Simulation summary

With r²SCAN0+SOC, we obtain for Cd2HgMgS4 (Pmm2) a volume of the conventional unit cell of 195.6 Å³ and a number of formula units Z of 1.
Calculations on Zr2Ru5ZnSi2 (P4/mbm) with r2SCAN yield a volume of the unit cell (Z = 2) of 299.6 Å³.
With MS0, we obtain for Be4IrTl (F-43m) a volume of the conventional unit cell of 261.8 Å³ and a number of formula units Z of 4.
With r2SCAN, we obtain for LaMnCoP2 (I-4m2) a volume of the conventional unit cell (10 atoms) of 169.5 Å³.
Calculations on BaPdO3 (P6322) with LDA yield a unit cell volume (10 atoms) of 164.0 Å³.
Calculations on Ti6RuPd (Pm-3) with MACE-MPA-0 (machine-learned potential) yield a unit cell volume of 125.2 Å³ and a number of formula units Z of 1.
Calculations on KInAs (P-1) with PBEsol (remark: doubtful: it relaxed to a cell whose proportions differ from the given one's by over 8%) yield a unit cell volume of 182.4 Å³ and a number of atoms in the cell of 6.
Calculations on Sr2Y2Si2O (I4/mmm) with r2SCAN yield a cell volume (14 atoms) of 354.5 Å³.
With r²SCAN+rVV10, we obtain for TmAgS2 (Pmc21) a conventional cell volume of 203.0 Å³ and a number of atoms in the cell of 8.
Calculations on Ra7BaPt (I4mm) with r2SCAN yield a unit cell volume (Z = 2) of 1182 Å³.
Calculations on Sn2As2Se5 (P-3m1) with rev-vdW-DF2 yield a cell volume of 222.9 Å³, a number of formula units Z of 1 and a volume per atom of 24.77 Å³.
Calculations on Sc2Te2Se (Fddd) with r2SCAN yield a volume of the conventional unit cell of 2255 Å³ and a number of atoms in the cell of 80.
Calculations on Pd2HgTe (Fm-3m) with r²SCAN+rVV10 yield a volume of the unit cell (Z = 4) of 297.0 Å³.
With r2SCAN, we obtain for Sr2AgMg (P21/m) a volume of the unit cell of 284.6 Å³, a number of formula units Z of 2 and a volume per atom of 35.57 Å³.
With SevenNet-l3i5 (machine-learned potential), we obtain for LaCoZn (P-62m) a cell volume of 176.0 Å³, a number of atoms in the cell of 9 and a volume per atom of 19.56 Å³.
Calculations on Ca3N4 (C2/m) with r2SCAN yield a cell volume of 429.2 Å³, a number of formula units Z of 4 and a volume per atom of 15.33 Å³.